We ran r²SCAN on AlFeSi (#107) and found that its electric field gradient (EFG) V_zz at iron nuclei is -1.97 ×10²¹ V/m², its asymmetry parameter η of the Fe EFG tensor is 0.00, its electric field gradient (EFG) V_zz at aluminum nuclei is -1.93 ×10²¹ V/m², its asymmetry parameter η of the Al EFG tensor is 0.00, its unsigned quadrupole coupling constant (QCC) of Al is 6.86 MHz and its frequency of the uppermost Al NQR line is 2.06 MHz.

We ran r²SCAN+rVV10 on KSeTeY (#160) and found that its electric field gradient (EFG) V_zz at potassium nuclei is -1.10 ×10²¹ V/m², its asymmetry parameter η of the K EFG tensor is 0.00, its unsigned quadrupole coupling constant (QCC) of K is 1.61 MHz, its frequency of the uppermost K NQR line is 0.805 MHz, its electric field gradient (EFG) V_zz at yttrium nuclei is 0.81 ×10²¹ V/m² and its asymmetry parameter η of the Y EFG tensor is 0.00.

We ran r²SCAN+rVV10 on CsLaMgBr6 (P-31c) and found that its electric field gradient (EFG) V_zz at bromine nuclei is -8.29 ×10²¹ V/m², its asymmetry parameter η of the Br EFG tensor is 0.76, its unsigned quadrupole coupling constant (QCC) of Br is 61.8 MHz and its frequency of the uppermost Br NQR line is 33.8 MHz.

When As2BiP3Sc6 (#12) is calculated with r²SCAN, the electric field gradient (EFG) V_zz at bismuth nuclei is 14.6 ×10²¹ V/m², the asymmetry parameter η of the Bi EFG tensor is 0.47, the unsigned quadrupole coupling constant (QCC) of Bi is 149 MHz and the frequency of the uppermost Bi NQR line is 24.3 MHz.

When Hf2InNZr (#123) is calculated with r²SCAN, the electric field gradient (EFG) V_zz at nitrogen nuclei is 2.57 ×10²¹ V/m², the asymmetry parameter η of the N EFG tensor is 0.00, the unsigned quadrupole coupling constant (QCC) of N is 1.27 MHz and the frequency of the uppermost N NQR line is 0.952 MHz.

When CoFeIn2Ir2Ti2 (#115) is calculated with r²SCAN, the electric field gradient (EFG) V_zz at cobalt nuclei is 0.54 ×10²¹ V/m², the unsigned quadrupole coupling constant (QCC) of Co is 5.43 MHz, the frequency of the uppermost Co NQR line is 1.16 MHz, the electric field gradient (EFG) V_zz at indium nuclei is 1.13 ×10²¹ V/m² and the asymmetry parameter η of the In EFG tensor is 0.49.

We ran r²SCAN on CaPt2Sn4Sr (#38) and found that its electric field gradient (EFG) V_zz at strontium nuclei is -5.16 ×10²¹ V/m², its asymmetry parameter η of the Sr EFG tensor is 0.91, its unsigned quadrupole coupling constant (QCC) of Sr is 38.0 MHz, its frequency of the uppermost Sr NQR line is 5.89 MHz, its electric field gradient (EFG) V_zz at calcium nuclei is -2.01 ×10²¹ V/m² and its asymmetry parameter η of the Ca EFG tensor is 0.78.

We ran r²SCAN on Ac2AgOsO8 (P-1) and found that its electric field gradient (EFG) V_zz at actinium nuclei is -27.1 ×10²¹ V/m².

We ran r²SCAN on IrSc4Zn (#216) and found that its electric field gradient (EFG) V_zz at zinc nuclei is 0.74 ×10²¹ V/m², its asymmetry parameter η of the Zn EFG tensor is 0.00, its unsigned quadrupole coupling constant (QCC) of Zn is 2.17 MHz and its frequency of the uppermost Zn NQR line is 0.651 MHz.

When AgInSnZr (#47) is calculated with r²SCAN, the electric field gradient (EFG) V_zz at zirconium nuclei is -0.90 ×10²¹ V/m², the asymmetry parameter η of the Zr EFG tensor is 0.16, the unsigned quadrupole coupling constant (QCC) of Zr is 3.84 MHz, the frequency of the uppermost Zr NQR line is 1.15 MHz, the electric field gradient (EFG) V_zz at silver nuclei is 5.63 ×10²¹ V/m² and the asymmetry parameter η of the Ag EFG tensor is 0.53.

We ran r²SCAN+rVV10 on BeKSbSe3 (#11) and found that its electric field gradient (EFG) V_zz at potassium nuclei is -0.90 ×10²¹ V/m², its asymmetry parameter η of the K EFG tensor is 0.25, its unsigned quadrupole coupling constant (QCC) of K is 1.31 MHz, its frequency of the uppermost K NQR line is 0.662 MHz, its electric field gradient (EFG) V_zz at beryllium nuclei is -0.13 ×10²¹ V/m² and its asymmetry parameter η of the Be EFG tensor is 0.06.

We ran r²SCAN on AgIO6Rh (#163) and found that its electric field gradient (EFG) V_zz at silver nuclei is -1.02 ×10²¹ V/m², its asymmetry parameter η of the Ag EFG tensor is 0.00, its electric field gradient (EFG) V_zz at rhodium nuclei is -6.14 ×10²¹ V/m², its asymmetry parameter η of the Rh EFG tensor is 0.00, its electric field gradient (EFG) V_zz at iodine nuclei is 7.60 ×10²¹ V/m² and its asymmetry parameter η of the I EFG tensor is 0.00.

We ran r²SCAN on BiMo2O8Rb (#14) and found that its electric field gradient (EFG) V_zz at rubidium nuclei is 3.60 ×10²¹ V/m², its asymmetry parameter η of the Rb EFG tensor is 0.88, its unsigned quadrupole coupling constant (QCC) of Rb is 11.6 MHz, its frequency of the uppermost Rb NQR line is 6.52 MHz, its electric field gradient (EFG) V_zz at bismuth nuclei is -8.84 ×10²¹ V/m² and its asymmetry parameter η of the Bi EFG tensor is 0.98.

We ran r²SCAN on Ge3SiZr5 (#193) and found that its electric field gradient (EFG) V_zz at germanium nuclei is -6.14 ×10²¹ V/m², its asymmetry parameter η of the Ge EFG tensor is 0.77, its unsigned quadrupole coupling constant (QCC) of Ge is 29.1 MHz, its frequency of the uppermost Ge NQR line is 4.60 MHz, its electric field gradient (EFG) V_zz at silicon nuclei is 4.37 ×10²¹ V/m² and its asymmetry parameter η of the Si EFG tensor is 0.00.

When Br6CsGeY (#149) is calculated with r²SCAN+rVV10, the electric field gradient (EFG) V_zz at cesium nuclei is -4.00 ×10²¹ V/m², the asymmetry parameter η of the Cs EFG tensor is 0.00, the unsigned quadrupole coupling constant (QCC) of Cs is 0.332 MHz, the frequency of the uppermost Cs NQR line is 0.071 MHz, the electric field gradient (EFG) V_zz at yttrium nuclei is -0.133 ×10²¹ V/m² and the asymmetry parameter η of the Y EFG tensor is 0.00.

When Rh2TiIn (P4/mmm) is calculated with r²SCAN, the electric field gradient (EFG) V_zz at rhodium nuclei is -4.09 ×10²¹ V/m², the asymmetry parameter η of the Rh EFG tensor is 0.00, the electric field gradient (EFG) V_zz at titanium nuclei is 1.54 ×10²¹ V/m², the asymmetry parameter η of the Ti EFG tensor is 0.00, the unsigned quadrupole coupling constant (QCC) of Ti is 9.20 MHz and the frequency of the uppermost Ti NQR line is 1.97 MHz.